DFT results

When SrPd7 [Fm-3m, #225] is calculated with LDA, the unit cell volume is 495.4 Å³ and the number of formula units Z is 4.